Calculated properties

With DFT-r2SCAN, we obtain for CaBeSiO4 (P63) an E_form of -3.18 eV/atom.
Calculations on Na2Mn2O(AsO4)2 (Cm) with r2SCAN+U yield a mass per unit volume of 3.33 g/cm^3 and a ΔE vs. competing phases of 98 meV atom⁻¹.
Calculations on orthorhombic Cs3FeO4 (Fmm2) with r2SCAN+U yield a mass per unit volume of 4.70 g/cm^3 and a ΔE vs. competing phases of 48 meV atom⁻¹.
With DFT-r2SCAN, we obtain for hexagonal Tl2TaNbSe4 (P-6m2) a mass per unit volume of 8.92 g/cm^3, a cohesion energy of 4.40 eV/atom and a Fermi-level density of states of 0.40 per eV per atom.
With DFT-PBEsol, we obtain for antifluorite dipotassium telluride (at 3 gigapascals) a modulus of rigidity (Hill average) of 5.92 GPa, a polycrystalline Young's modulus (Hill) of 16.53 GPa, an elastic stiffness c11 of 35.04 GPa, an elastic stiffness c12 of 22.84 GPa and an elastic stiffness c44 of 5.80 GPa.
Calculations on calcite calcium carbonate with DFT-r2SCAN yield a Young's modulus (Y) of 89 GPa. In experiments on CaCO3 (R-3c), the Young's modulus is 88.3 GPa (polycrystal, 298 K, pressed powder compact, extrapolated to zero porosity, four-point beam flexure).
Calculations on tetragonal WReAl2 (P4mm) with DFT-r2SCAN yield a net magnetization of 0.00 μB per atom.
With r2SCAN+rVV10, we obtain for orthorhombic V3RhH (Amm2) a volume per atom of 11.2 Å^3/atom.
Calculations on trigonal magnesium germanium nitride (P3m1) (under biaxial strain of +0.8% in the (0001) plane) with DFT-PBEsol yield a softest optical mode frequency at q = 0 (negative if unstable) of 156.7 1/cm, an average lattice thermal conductivity at 300 K of 50.17 W/mK, a lattice thermal conductivity perpendicular to the c axis at 300 K of 56.85 W/mK and an average lattice thermal conductivity of the isotopically pure crystal at 300 K of 55.48 W/mK.
With PBE+D3(BJ), we obtain for a sheet of ZrS2 (P-3m1) (2 layers) an energy of cleavage of 0.43 J/m^2.
Calculations on Ruddlesden-Popper Ba2SnO4 (I4/mmm) with DFT-r2SCAN (remark: doubtful) yield a direction-averaged hole mass m_h (harmonic mean) of 1.782 m0.
With DFT-PBEsol, we obtain for trigonal NbTiCN (P3m1) a θ_D from elastic constants of 761.8 K.
Calculations on monoclinic RbTl3Te4 (C2/m) with DFT-PBEsol yield a net magnetization of 0.00 μB per atom.
Calculations on tetragonal BaCdTe2 (I4/mcm) (temperature: 300, doping: 20) with DFT-r2SCAN yield a theoretical E_CBM − E_VBM of the bands used (negative for an overlap) of 1.49 eV.
With DFT-r2SCAN, we obtain for tetragonal RhPtCu2Zn4 (I4/mmm) a ΔE vs. competing phases of 51 meV atom⁻¹ and a Fermi-level density of states of 0.28 per eV per atom.
Calculations on rhombohedral Hf3Pb (R3m) with DFT-r2SCAN yield a bulk modulus K of 103 GPa.
With DFT-r2SCAN, we obtain for monoclinic LiFe2Ir2P12 (C2/m) a mass per unit volume of 5.90 g/cm^3, a ΔE vs. competing phases of 25 meV atom⁻¹, a cohesion energy of 4.43 eV/atom and a Fermi-level density of states of 0.23 per eV per atom.
Calculations on 2H-stannic sulfide (under biaxial strain of -0.75% in the (0001) plane) with PBE+D3(BJ) yield a bulk modulus K of 37 GPa. Experiment gives unstrained SnS2 (P-3m1) a bulk modulus of 27.9 GPa.
Calculations on KZnSb (P63/mmc) with r2SCAN+rVV10 yield a Pekar factor 1/ε_∞ − 1/ε_0 for hot-carrier cooling of 0.0289.
With DFT-PBE, we obtain for cubic PdSbTe (P213) an E_form of -0.36 eV/atom.
With DFT-PBEsol, we obtain for orthorhombic Sn2TiTaO6 (Pmm2) (under biaxial strain of -1% in the (001) plane) an electronic DOS in a window of about ±0.2 eV centered on the Fermi energy of 0.361 states/eV per atom, a strain energy E_s of 2.986 meV atom⁻¹ and an average in-plane stress (σ_xx + σ_yy)/2 (tensile > 0) of -3.429 GPa.
With DFT-r2SCAN, we obtain for tetragonal caesium hydride (I4/m) an E_form of -0.20 eV/atom. When CsH (Fm-3m) is measured, the formation enthalpy is -11.92 kcal/mol (298 K, reaction calorimetry with HCl).
Calculations on monoclinic Pb3Ti2SnO9 (Cm) with DFT-PBEsol yield a direction-averaged hole mass m_h (harmonic mean) of 0.608 m0.
Calculations on an isolated sheet of tetragonal LaOBiS2 (1L nanosheet) with PBE+D3(BJ) yield an energy of cleavage of 0.69 J/m^2.
Calculations on orthorhombic NaMgP (Pnma) with DFT-r2SCAN yield a net magnetization of 0.00 μB per atom.
Calculations on BaLu2ZnO5 (Pnma) with DFT-r2SCAN yield an E_form of -3.14 eV/atom.
Calculations on monoclinic WReB (C2/m) with DFT-r2SCAN yield a volume per atom of 11.9 Å^3/atom.
With r2SCAN+U linear response, we obtain for orthorhombic MnPd3O4 (Cmmm) (transition: Néel) a θ_CW (linear response) of -91 K.
Calculations on chalcopyrite zinc silicon diarsenide (I-42d) with DD-RSH-CAM with spin-orbit coupling yield a theoretical energy gap of 1.70 eV. In experiments on ZnSiAs2 (I-42d), the band gap is 1.7 eV (chalcopyrite, 298 K).
With r2SCAN+rVV10, we obtain for Tl6O2Se (P31m) an electron DOS mass of 0.36 m0, a smallest principal value of the conduction-band effective mass tensor of 0.31 m0, a largest principal value of the conduction-band effective mass tensor of 0.53 m0, a vertical energy gap from the conduction band edge to the next band up of 0.42 eV, a hole density-of-states effective mass of 1.07 m0 and a hole effective mass in the lightest direction of 0.34 m0.
With DFT-PBEsol, we obtain for trigonal TiRhAl2 (P3m1) (fixed TiAgAl2 cell) a mean NN distance of 2.702 angstrom and a ⟨d⟩ from the Rh site to its 12 NNs of 2.763 angstrom.
With SCAN, we obtain for monoclinic In5AlN4P2 (Cm) (remark: doubtful: it includes the strain energy of another functional's geometry) an E_form of -0.22 eV/atom.